According to GGA-PBEsol, Ru<sub>3</sub>Ir(0001) (P6<sub>3</sub>/mmc, hexagonal) (8.6 Å film) has a D(E) averaged from about 0.2 eV below to about 0.2 eV above E<sub>F</sub> of 1.133 states/eV per atom.

At the r²SCAN level, Co<sub>3</sub>Te<sub>4</sub> (C2/m, monoclinic) shows a K<sub>0</sub> of 67 GPa.

According to r²SCAN, Be<sub>8</sub>SiC<sub>5</sub> (P-4m2, tetragonal) has a calculated bandgap energy of 1.0 eV.

At the HSE06 + SOC level, p-type carriers in BaZnB<sub>2</sub>O<sub>5</sub> (C2, monoclinic) shows a S (300 K, doping 1e+18 cm⁻³) of 730 μV/K, a S (300 K, doping 1e+19 cm⁻³) of 532 μV/K, a S (300 K, doping 1e+20 cm⁻³) of 334 μV/K and a S (300 K, doping 1e+21 cm⁻³) of 146 μV/K.

At the r²SCAN level, Zn<sub>2</sub>In<sub>2</sub>Sn (P2/m, monoclinic) shows a perceptual lightness L* of 94, an a* of 0.00, a b* (CIELAB color) of 0.00 and a CIELAB chroma of 1.

At the r²SCAN level, the Ga<sub>Co</sub> defect in CoNi<sub>3</sub>Al<sub>4</sub> (C2/m, monoclinic) (1 in 4) (remark: doubtful) shows a ΔE<sub>sub</sub> of 1.8 eV.

According to r²SCAN, Y2FeC2 (C2/m) has a stiffness matrix element C<sub>46</sub> of -3.1 GPa.

According to revTPSS, Mo3S5Te (P3m1) (remark: doubtful: it includes the strain energy of another functional's geometry) has a heat of formation of -0.5 eV/atom.

According to r²SCAN, Mg3CoPd2Sn3 (P-62m) has a V<sub>zz</sub> at the Sn nucleus of 10.2 ×10²¹ V/m² and an EFG asymmetry (Sn) of 0.54.

At the r²SCAN level, hilgardite-3A (Ca<sub>2</sub>B<sub>5</sub>O<sub>9</sub>Cl·H<sub>2</sub>O) (P1, triclinic) shows a Cl 3p PDOS per atom integrated over occupied states of 5.7 and a band center ε_3p − E<sub>VBM</sub> of occupied Cl states of -1.48 eV.

According to r2SCAN+rVV10, Cs2CaYbAs2 (P-4m2) has a perceptual lightness L* of 56, an a* of -1, a b* (CIELAB color) of -9 and a CIELAB chroma of 9.

According to HSE, LaCuS<sub>2</sub> (P3m1, trigonal) (+1.5% shear strain between [0001] and [1-100]) has a lowest optical-branch frequency at the BZ center (negative for an imaginary mode) of 43.35 cm⁻¹.

At the PET-MAD-S 1.6 (machine-learned potential) level, Au2AgZn (P4/mmm) (at 9 GPa) (remark: without LO-TO splitting) shows a maximum zone-center phonon frequency (no LO-TO splitting) of 198 cm⁻¹.

At the r²SCAN level, the O<sub>N</sub> defect in Si<sub>2</sub>N<sub>2</sub>O (Cmc2<sub>1</sub>, orthorhombic) shows a metastable transition level ε(0/+) measured from the VBM of 3.91 eV, a metastable acceptor ionization energy (-/0) of 3.85 eV and a metastable transition level ε(2-/-) measured from the VBM of 5.70 eV.

At the r2SCAN with HSE06 band edges level, Ge on B's site in LiGeBO4 (I-4) (in the growth that favours it most) shows a defect formation energy at the valence band maximum (q = 0) of 3.01 eV and a defect formation energy at the valence band maximum (q = -1) of 7.04 eV.

At the GW (G₀W₀@HSE06) level, MgZn<sub>2</sub>As<sub>2</sub> (P-3m1, trigonal) shows a calculated bandgap energy of 0.8 eV.

At the r2SCAN+rVV10 level, Tl<sub>2</sub>HfSe<sub>3</sub> (P2<sub>1</sub>/m, monoclinic) shows a Tl root mean square displacement (1D RMSD) at 298 K of 0.162 angstrom, a Hf root mean square displacement (1D RMSD) at 298 K of 0.102 angstrom and a Se root mean square displacement (1D RMSD) at 298 K of 0.111 angstrom.

At the r2SCAN+rVV10 level, P3121 Te(10-10) on P21/c Pb2O3(10-1) shows a work of interfacial separation of 0.86 J/m^2, a shortest interatomic distance across the interface of 1.85 angstrom and an interface dipole potential of -0.23 eV.

At the r2SCAN+rVV10 level, BaSrZnAs<sub>2</sub>(100) (Cmc2<sub>1</sub>, orthorhombic) (outermost layer BaSrZnAs<sub>2</sub>, subsurface BaSrZnAs<sub>2</sub>, from the bulk band edges) shows a valence band maximum below the vacuum level of 3.6 eV.

According to r²SCAN, BaLa<sub>2</sub>Mg<sub>2</sub>In<sub>2</sub> (R-3m, rhombohedral) has an average volume of barium atoms by Bader partitioning of 33.6 Å3, an average volume of lanthanum atoms by Bader partitioning of 30.0 Å3, an average volume of magnesium atoms by Bader partitioning of 13.5 Å3 and an average volume of indium atoms by Bader partitioning of 55.4 Å3.

At the r²SCAN level, SrPd<sub>2</sub>Cu<sub>3</sub> (P6/mmm, hexagonal) shows a stiffness matrix element C<sub>11</sub> of 148 GPa, a stiffness matrix element C<sub>12</sub> of 70.8 GPa, a stiffness matrix element C<sub>13</sub> of 79.6 GPa, a stiffness matrix element C<sub>33</sub> of 208 GPa and a stiffness matrix element C<sub>44</sub> of 50.2 GPa.

At the r²SCAN level, YNiGa<sub>3</sub> (Pnma, orthorhombic) shows a heat of formation of -0.6 eV/atom.

According to r2SCAN+U, Ca2AlMoO6 (P21/c) has a Curie temperature (Tc) of 31 K, a molecular-field ordering temperature of 40 K, a θ<sub>CW</sub> of 40 K, a magnon band width of 38 meV, a spin-wave stiffness of 94 meV Å² and an exchange constant A of 0.34 pJ/m.

According to LDA, NaUO4 (R-3m) has a D(E) averaged from about 0.2 eV below to about 0.2 eV above E<sub>F</sub> of 0.391 states/eV per atom.